Simulation summary

CuCdSnO4 [Imma] by DFT (r2SCAN) => c-axis hole mass m_h,c 2.9 m_e, hole effective mass along the b axis 7.1 m_e, hole effective mass along a 8.1 m_e
Sr2NdTaO6 [P21/c], La on Sr's site, in the growth that favours it most by r²SCAN with HSE06 band edges (remark: further charges may be stable) => E_form (E_F at midgap) -1.30 eV
Rb₂ScNpTe₄ [P2/m, #10] by r²SCAN+rVV10 shifted to the HSE06 gap => static refractive index n(0) 2.57, ion-clamped dielectric constant 6.62, refractive index at 589 nm 3.19, Δn (long-wavelength limit) 0.335, birefringence Δn at 589 nm 0.870, direct absorption edge (α = 1 μm⁻¹) 1.43 eV
CaFeCoB6 [Imm2] by DFT (r2SCAN) => volume per atom 8.8 Å3/atom
SrBe3O4 [P-62c], interstitial H by DD-RSH-CAM => (-/+) CTL above the VBM 4.65 eV, (-/+) CTL below the CBM 3.06 eV
Tl₃TiCl₆ [P2₁/c, #14] by hybrid DFT (HSE06) => theoretical min. direct gap 2.54 eV, theoretical band gap including spin-orbit coupling 2.51 eV
Cu₂FeSiSe₄ [I4̄2m, #121] by DFT (r2SCAN) => mean atomic spin moment of iron including its induced spin density 4 Bohr magnetons
Rb3Sc2UTe6 [C2/m] by r²SCAN+rVV10 => volume per atom 35.5 Å3/atom